DFT results

Calculations on Li4Ni2(HPO4)3(PO4) [P1] with r²SCAN+U yield a unit cell volume of 284.8 Å³ and a number of atoms in the cell of 29. With DFT-PBEsol, we obtain for MgZn3Te4 [Pm] a unit cell volume of 233.9 Å³ and a number of formula units Z of 1.